Calculated properties

r2SCAN run on SrGa2SnO6 (strontium gallium tin oxide) (R-3, #148) finished: strontium phonon band centre = 129 cm⁻¹, gallium phonon band centre = 232 cm⁻¹, tin phonon band centre = 214 cm⁻¹, oxygen phonon band centre = 452 cm⁻¹
r2SCAN run on ZrNbGa2Sb2 (zirconium niobium gallium antimonide) (P4mm, #99) finished: lowest Γ-point phonon frequency excluding acoustic modes (imaginary reported as negative) = 78.74 cm⁻¹
r2SCAN run on LuBiO4 (lutetium bismuth oxide) (C2/c, #15) finished: minimum Bi–O interatomic distance = 2.03 Å, minimum Lu–O interatomic distance = 2.23 Å
DD-RSH-CAM run on KNaSmTaO5 (P4/nmm, #129), Ti(Ta) defect (remark: further charges may be stable; 4f levels left out) finished: E(-1/+1) - E_VBM = 2.50 eV, E_CBM - E(-1/+1) = 4.41 eV